{"compound": "BaSrGeO4", "space_group": "P21/m", "method": "r2SCAN", "convex hull distance ΔE_hull [meV/atom]": 62, "crystal binding energy relative to isolated atoms [eV/atom]": 5.41, "crystallographic density D_x [g/cm^3]": 5.05}
{"compound": "Heusler Ni2MnGe(1 1 1)", "system": "Ni termination above Ge", "method": "r2SCAN", "workfunction [eV]": 4.18}